Simulation summary

Compound & Space group & System & Method & Remark & Result \\
\hline
hexagonal gallium(III) nitride & - & nearest-neighbor P$_\text{N}$–Cd$_\text{Ga}$ pair & DFT-r2SCAN & Cd_Ga–P_N can rearrange into a lower defect & transition level above valence band (0/-1) 0.89 eV \\
Ba$_{2}$MgB$_{6}$O$_{12}$ & R-3 & V$_\text{O}$, 18f (0.05, 0.22, 0.41) & DD-RSH-CAM & - & transition level above valence band (+2/0) 4.87 eV; transition level below conduction band (+2/0) 4.60 eV; transition level above valence band (0/-1) 7.65 eV; transition level below conduction band (0/-1) 1.83 eV; transition level above valence band (-1/-2) 8.40 eV; transition level below conduction band (-1/-2) 1.07 eV \\
β-germanium diselenide & P2$_{1}$/c & V$_\text{Se}$, reduced coordinates (0.17, 0.02, 0.19), position 4e & r2SCAN+rVV10 with HSE06 band edges & further charges may be stable & transition level above valence band (+2/0) 0.30 eV; transition level below conduction band (+2/0) 2.14 eV; transition level above valence band (0/-1) 1.82 eV; transition level below conduction band (0/-1) 0.62 eV; transition level above valence band (-1/-2) 1.98 eV; transition level below conduction band (-1/-2) 0.46 eV \\
magnesium scandium sulfide & Fd-3m & Al$_\text{Mg}$ & r2SCAN with HSE06 band edges & - & transition level above valence band (+1/0) 2.59 eV; transition level below conduction band (+1/0) 0.04 eV \\
CaGa$_{2}$As$_{2}$ & P6$_{3}$/mmc & C$_\text{As}$ & DFT-HSE06 & - & transition level above valence band (0/-1) 0.00 eV; transition level below conduction band (0/-1) 0.48 eV \\
Al$_{2}$Ge$_{2}$O$_{7}$ & C2/c & O$_\text{i}$ & r2SCAN with HSE06 band edges & - & transition level above valence band (-1/-2) 2.85 eV; transition level below conduction band (-1/-2) 2.77 eV \\
2H-tungsten disulphide & - & H$_\text{S}$ & DFT-HSE06 & - & transition level above valence band (+1/0) 0.28 eV; transition level below conduction band (+1/0) 1.30 eV; transition level above valence band (0/-1) 1.07 eV; transition level below conduction band (0/-1) 0.52 eV \\
AuSeO$_{3}$ & P-1 & Cl$_\text{O}$, 2i position, fractional coordinates 0.39, 0.06, 0.82 & DFT-HSE06 & - & transition level above valence band (+1/0) 1.31 eV; transition level below conduction band (+1/0) 0.97 eV \\
hexagonal lanthana & P-3m1 & nearest-neighbor H$_\text{i}$–V$_\text{O}$ pair & PBE0 & - & transition level above valence band (-2/-3) 5.35 eV \\
CdGa4Sb4Se & R3m & F on Se's site & r2SCAN+rVV10 with HSE06 band edges & - & transition level above valence band (+1/-1) 0.37 eV; transition level below conduction band (+1/-1) 0.43 eV \\
B4 zinc(II) oxide & - & nearest-neighbor V$_\text{O}$–Sn$_\text{Zn}$ pair & DFT-r2SCAN & Sn_Zn–v_O(+4) may not be converged & transition level above valence band (+4/+2) -0.86 eV \\
Ga(IO3)3 & P63 & interstitial O & r2SCAN with HSE06 band edges & - & transition level above valence band (+2/+1) 1.34 eV; transition level below conduction band (+2/+1) 3.57 eV; transition level above valence band (+1/0) 1.81 eV; transition level below conduction band (+1/0) 3.10 eV; transition level above valence band (0/-2) 2.58 eV; transition level below conduction band (0/-2) 2.32 eV \\
ordered Cd$_{0.5}$Zn$_{0.5}$Se & P-4m2 & V$_\text{Se}$ & DFT-HSE06 & further charges may be stable & transition level above valence band (+2/0) 1.01 eV; transition level below conduction band (+2/0) 0.83 eV \\
α-quartz germania & - & nearest-neighbor Y$_\text{Ge}$–Hf$_\text{Ge}$ pair & PBE0 & the host may rearrange around Hf_Ge–Y_Ge(+1); a lower state of Hf_Ge–Y_Ge(+1) may be missing; the host may rearrange around Hf_Ge–Y_Ge(+2) & transition level above valence band (+2/+1) 0.99 eV \\
CuBeGaSe$_{3}$ & Cm & F$_\text{Se}$, on the 2a site, fractional coordinates 0.49, 0, 0.73 & r2SCAN with HSE06 band edges & further charges may be stable & transition level above valence band (+1/-1) 0.72 eV; transition level below conduction band (+1/-1) 1.07 eV \\
YZnAsO & P4/nmm & F$_\text{O}$ & DFT-HSE06 & - & transition level above valence band (+1/0) 1.79 eV; transition level below conduction band (+1/0) 0.00 eV \\